Calculated properties

1. RbNaMnO2 (No. 66): PBE+U unit cell volume 687.6 Å³, number of atoms in the cell 40, volume per atom 17.19 Å³
2. MgCdZn4O6 (No. 8): r2SCAN unit cell volume 301.0 Å³, number of formula units Z 2, volume per atom 12.54 Å³
3. Sr2PdO3 (No. 71): TPSS unit cell volume 183.0 Å³, number of atoms in the cell 12
4. KLaSn2O6 (No. 123): r2SCAN unit cell volume 134.3 Å³, number of atoms in the cell 10
5. Co5NiAl2 (No. 38): EAM (force field) unit cell volume 196.1 Å³, number of formula units Z 2
6. In6Ge2IrO8 (No. 225): r2SCAN unit cell volume 1037 Å³, number of atoms in the cell 68
7. ZrSi5C6 (No. 146): GFN1-xTB (tight binding) unit cell volume (hexagonal axes) 432.5 Å³, number of formula units Z 3
8. Pb5HgS6 (C2/m): HSE06 unit cell volume (Z = 2) 618.0 Å³
9. MgB (No. 166): r2SCAN+rVV10 unit cell volume (hexagonal axes, Z = 6) 150.8 Å³
10. Rh2Al9 (P21/c): r2SCAN unit cell volume 350.9 Å³, number of formula units Z 2, volume per atom 15.95 Å³
11. CoSbO2(PO4) (No. 14): r2SCAN+U+rVV10 unit cell volume 410.0 Å³, number of atoms in the cell 36
12. ZrAuGe2 (No. 123): PBEsol unit cell volume 69.72 Å³, number of formula units Z 1, volume per atom 17.43 Å³
13. HfP (hafnium phosphide) (No. 160): r2SCAN unit cell volume (hexagonal axes, 12 atoms) 215.9 Å³, volume per atom 17.99 Å³
14. MgNb2Ni3 (P4/mmm): r2SCAN+rVV10 unit cell volume (6 atoms) 82.59 Å³, volume per atom 13.76 Å³
15. TbHoFe4 (No. 216): r2SCAN unit cell volume 390.5 Å³, number of atoms in the cell 24
16. Sr2HfSnO6 (No. 87): SevenNet-0+D3(BJ) (machine-learned potential) unit cell volume 271.6 Å³, number of formula units Z 2
17. Ta3SiGe4 (P-43m): PBE unit cell volume 197.2 Å³, number of formula units Z 1
18. SiSe2 (silicon diselenide) (No. 152): LDA unit cell volume (9 atoms) 215.9 Å³, volume per atom 23.99 Å³
19. Hf3Ge2Nb2N4 (No. 187): r2SCAN unit cell volume (Z = 1) 145.8 Å³
20. LiBa4CrRe2O12 (No. 166): r2SCAN+U unit cell volume (hexagonal axes, 60 atoms) 781.8 Å³
21. Tl4CdI6 (No. 128): PBEsol unit cell volume (22 atoms) 778.6 Å³, volume per atom 35.39 Å³
22. TiNb6Ga (No. 38): PBEsol unit cell volume 272.6 Å³, number of formula units Z 2
23. Sr2Ag2Ge (No. 15): PET-OMAD-S (machine-learned potential) unit cell volume 499.0 Å³, number of formula units Z 4
24. Ca4ZnCdAs4 (No. 8): r2SCAN unit cell volume (20 atoms) 492.4 Å³
25. PdAl2 (Fm-3m): r2SCAN unit cell volume (Z = 4) 205.4 Å³
26. ZnGaAlSe4 (No. 82): PBEsol unit cell volume 329.7 Å³, number of formula units Z 2
27. ScAuGa5 (No. 123): r2SCAN unit cell volume 126.5 Å³, number of atoms in the cell 7, volume per atom 18.07 Å³
28. Sn2SiN4 (P21/m): LDA unit cell volume 194.0 Å³, number of atoms in the cell 14
29. ZnMn2(PO4)2·H2O (No. 14): r2SCAN+U unit cell volume 693.1 Å³, number of atoms in the cell 64, volume per atom 10.83 Å³
30. LaFeZn2Ga4 (No. 115): PBEsol unit cell volume (Z = 1) 141.8 Å³
31. M'-YTaO4 (P2/c): SevenNet-0 (machine-learned potential) unit cell volume 152.6 Å³, number of formula units Z 2
32. InAl2PAs2 (No. 156): r2SCAN unit cell volume (6 atoms) 142.6 Å³